Calculated properties

* Zr4AuCu in I422: MACE-MPA-0 (machine-learned potential) conventional cell volume 246.2 Å³, number of atoms in the cell 12, volume per atom 20.51 Å³
* TeV2 in P4/nmm, #129: vdW-DF3-opt2 conventional cell volume 108.5 Å³, number of atoms in the cell 6, volume per atom 18.08 Å³
* NaZnP in P4/nmm: PBEsol conventional cell volume 110.0 Å³, number of atoms in the cell 6
* As2Ga4PSb in I-4, #82: HSE06 conventional cell volume 378.2 Å³, number of formula units Z 2
* Zr2SnC MAX phase in P63/mmc: r2SCAN conventional cell volume 144.6 Å³, number of formula units Z 2
* Ce2Mn4Sn4Y in Immm, #71: PET-OMat-S (machine-learned potential) conventional cell volume 489.5 Å³, number of atoms in the cell 22
* CuGaS5Sb2 in P3m1, #156: rVV10 conventional cell volume 191.5 Å³, number of formula units Z 1
* FePdV6 in Pm-3, #200: PBE conventional cell volume (Z = 1) 105.8 Å³
* AlMo2Rh in Cmmm, #65: SCAN conventional cell volume 117.1 Å³, number of formula units Z 2
* AlPdTiZn in F-43m, #216: PBEsol conventional cell volume (16 atoms) 234.0 Å³
* Si2Ti2V in P4/mbm, #127: mBEEF conventional cell volume 143.5 Å³, number of atoms in the cell 10
* CuMnSe7V2 in C2, #5: PBEsol conventional cell volume 497.0 Å³, number of atoms in the cell 22
* Hg4SSeTe2 in P4/mmm, #123: r2SCAN conventional cell volume 203.6 Å³, number of formula units Z 1, volume per atom 25.46 Å³
* ilmenite-type magnesium metagermanate in R-3, #148: rigid-ion Morse (force field) conventional cell volume (hexagonal axes, Z = 6) 297.8 Å³, volume per atom 9.925 Å³
* BiN (bismuth mononitride) in Fm-3m, #225: r2SCAN conventional cell volume (8 atoms) 134.6 Å³
* Au2GaSn in Pmmn, #59: r2SCAN conventional cell volume (Z = 2) 166.1 Å³
* BiCo2Se5Y in Cmcm, #63: r2SCAN+rVV10 conventional cell volume 812.9 Å³, number of formula units Z 4, volume per atom 22.58 Å³
* AlAs2B4N3 in Cm, #8: GFN1-xTB (tight binding) (remark: doubtful: it relaxed to a cell whose proportions differ from the given one's by over 8%) conventional cell volume 243.8 Å³, number of formula units Z 2
* Ti4Ni3Cu in Pmm2: r2SCAN conventional cell volume (8 atoms) 108.2 Å³
* BiCl4Te2 in P-1, #2: r2SCAN+D3(BJ) conventional cell volume 454.8 Å³, number of atoms in the cell 14
* Ga6NP4As in R3: r2SCAN+D3(BJ)-ATM conventional cell volume (hexagonal axes) 670.6 Å³, number of atoms in the cell 36
* Ba2NiPtSb2 in P-6m2, #187: MACE-MPA-0 (machine-learned potential) conventional cell volume (6 atoms) 176.4 Å³
* PtTcP8F24 in P-43m: r2SCAN conventional cell volume 578.0 Å³, number of atoms in the cell 34, volume per atom 17.00 Å³
* In2Pt2Te5 in P3m1, #156: r2SCAN+rVV10 conventional cell volume (27 atoms) 749.2 Å³
* Cu4SeTe3 in P4mm, #99: PBE+D3(BJ) conventional cell volume 162.7 Å³, number of formula units Z 1
* α-tin: PET-OMAD-S (machine-learned potential) conventional cell volume (8 atoms) 278.3 Å³, volume per atom 34.79 Å³
* HfO4Pb in Cmmm, #65: TM conventional cell volume (12 atoms) 160.4 Å³, volume per atom 13.37 Å³
* AlAs3InSc in Imm2, #44: PET-OMAD-S (machine-learned potential) conventional cell volume (12 atoms) 314.2 Å³
* BaNiO4Y in Pnma, #62: HSE06 conventional cell volume 735.3 Å³, number of formula units Z 8
* Ge3Si in P3m1, #156: LDA conventional cell volume 84.66 Å³, number of formula units Z 1
* α-MnSe in Fm-3m: WC (remark: not the ground state) conventional cell volume 144.8 Å³, number of atoms in the cell 8
* Ba4InI2Br in P2/m: r2SCAN+rVV10 conventional cell volume 340.2 Å³, number of atoms in the cell 8